With DFT (r2SCAN), we obtain for Co2CrTe6 in R3, #146 a shear modulus G of 25.3 GPa, an elastic modulus of 65.9 GPa, a Poisson's ratio of 0.31, a crystallographic density Dx of 7.40 g/cc and a bulk modulus (K) of 55.7 GPa. With r²SCAN+rVV10, we obtain for Pb3As2Te6 in R-3m an ab-plane hole mass of 0.17 m_e and a hole effective mass along the c axis of 0.43 m_e.